| compound | symmetry | functional | result |
|---|---|---|---|
| La3ScIn2 | Cmmm, No. 65 | DFT (r2SCAN) | volume of the unit cell 368.9 Å³; number of atoms in the cell 12; volume per atom 30.74 Å³ |
| HfVO4 | C2/m, No. 12 | DFT (r2SCAN) | volume of the unit cell (Z = 4) 309.7 Å³ |